rhombohedral BaPd(PO4)2 in R-3, rhombohedral
functional: hybrid DFT (HSE06)
calculated electronic band gap: 3.27 eV